Calculated properties

ZrVC2 (zirconium vanadium carbide) [P4/mmm] / DFT-LDA / formation energy -0.5 eV per atom
ThHfTiO6 [Cm] / DFT (r2SCAN) / formation energy -3.7 eV per atom
NiRhAs [P4/nmm] / DFT (PBE) / formation energy -0.4 eV per atom
TiTaN (titanium tantalum nitride) [P3m1] / DFT (r2SCAN) / formation energy -1.3 eV per atom
YCuMgS3 (yttrium copper magnesium sulfide) [Cmcm] / DFT (r2SCAN) / formation energy -1.6 eV per atom
Y2SeS2 [Pnma] / DFT (r2SCAN) / formation energy -2.3 eV per atom
RbNi3O6 [Cmcm] / r2SCAN+rVV10 / formation energy -1.2 eV per atom
CaAuSb (calcium gold antimonide) [F-43m] / PET-OMAD-S (machine-learned potential) / formation energy -0.8 eV per atom
TcAl3B8 [Fmmm] / DFT (r2SCAN) / formation energy -0.1 eV per atom
K-Cu-Bi compound K2CuBi [Cmcm] / r2SCAN+rVV10 / formation energy -0.3 eV per atom
EuAg4Sb2 (europium silver antimonide) [R-3m] / DFT (r2SCAN) / formation energy -0.4 eV per atom
MgMoTe2Cl2 [P3m1] / rev-vdW-DF2 / formation energy -1.1 eV per atom
SrCaF4 (strontium calcium fluoride) [Pmn21] / DFT (r2SCAN) / formation energy -4.2 eV per atom
B2 AuY [Pm-3m] / DFT (r2SCAN) / formation energy -1.0 eV per atom
YOI [R-3m] / rev-vdW-DF2 / formation energy -2.8 eV per atom
TaNb2SnH (tantalum niobium tin hydride) [Ama2] / DFT (r2SCAN) / formation energy -0.3 eV per atom